trigonal W<sub>2</sub>ReTe<sub>4</sub>Se<sub>2</sub> (P3m1); MS-PBEl; DOS within ~0.2 eV of E<sub>F</sub> 0.215 states/eV per atom